{"formula": "Bi2AuPuO8", "sg": "P-1", "xc": "HSE06", "calculated smallest direct band-gap energy E_g,dir [eV]": 2.30}
{"formula": "LiTaTeO6", "sg": "R3", "xc": "HSE06", "calculated smallest direct band-gap energy E_g,dir [eV]": 4.61, "calculated band-gap energy (incl. SOC) [eV]": 4.30, "calculated E_g^dir (with SOC) [eV]": 4.62}
{"formula": "Ag2Al2SeS3", "sg": "C2", "xc": "GW (G₀W₀@r²SCAN)", "calculated smallest direct band-gap energy E_g,dir [eV]": 3.21, "Z_VBM": 0.78, "renormalisation factor Z at the conduction-band minimum": 0.81, "calculated band-gap energy (incl. SOC) [eV]": 3.20, "calculated E_g^dir (with SOC) [eV]": 3.20}
{"formula": "Br7PoSb3", "sg": "Cm, monoclinic", "xc": "r²SCAN+rVV10", "calculated smallest direct band-gap energy E_g,dir [eV]": 1.72, "calculated band-gap energy (incl. SOC) [eV]": 1.26}
{"formula": "AcCoIO6", "sg": "P312, trigonal", "xc": "HSE06", "calculated smallest direct band-gap energy E_g,dir [eV]": 2.98, "calculated band-gap energy (incl. SOC) [eV]": 2.98}
{"formula": "CuGeLa3Se7", "sg": "P6_3, hexagonal", "experiment": "band gap 2.0 eV (hexagonal, approximate value)", "xc": "HSE06", "calculated smallest direct band-gap energy E_g,dir [eV]": 2.29}
{"formula": "CS2Si2", "sg": "I-4m2, tetragonal", "xc": "HSE06", "calculated smallest direct band-gap energy E_g,dir [eV]": 2.04}
{"formula": "delta-B3LaO6", "xc": "HSE06", "calculated smallest direct band-gap energy E_g,dir [eV]": 6.93, "calculated band-gap energy (incl. SOC) [eV]": 6.89}
{"formula": "Bi3SbSe6", "sg": "P2_1/m, monoclinic", "xc": "r²SCAN+rVV10", "calculated smallest direct band-gap energy E_g,dir [eV]": 0.99, "calculated band-gap energy (incl. SOC) [eV]": 0.65}
{"formula": "N6Pa3Si", "sg": "Cmc2_1, orthorhombic", "xc": "r²SCAN", "calculated smallest direct band-gap energy E_g,dir [eV]": 0.24, "calculated band-gap energy (incl. SOC) [eV]": 0.07}
{"formula": "KRb2SbSe4", "sg": "I-42m, tetragonal", "xc": "HSE06", "calculated smallest direct band-gap energy E_g,dir [eV]": 2.51, "calculated band-gap energy (incl. SOC) [eV]": 2.45, "calculated E_g^dir (with SOC) [eV]": 2.45}
{"formula": "BrCl5Cs2Re", "sg": "I4mm, tetragonal", "xc": "HSE06", "calculated smallest direct band-gap energy E_g,dir [eV]": 3.07}
{"formula": "O6PbRuTe", "sg": "P312, trigonal", "xc": "HSE06", "calculated smallest direct band-gap energy E_g,dir [eV]": 1.99}
{"formula": "DyK2O8RbV2", "sg": "P-3m1, trigonal", "xc": "HSE06", "remark": "4f levels left out", "calculated smallest direct band-gap energy E_g,dir [eV]": 5.11}
{"formula": "Na2PdSSe", "sg": "Cmc2_1, orthorhombic", "xc": "HSE06", "calculated smallest direct band-gap energy E_g,dir [eV]": 2.36, "calculated band-gap energy (incl. SOC) [eV]": 1.75}
{"formula": "C8H10CdK2N2", "sg": "C2/c, monoclinic", "xc": "r²SCAN+rVV10", "calculated smallest direct band-gap energy E_g,dir [eV]": 5.22}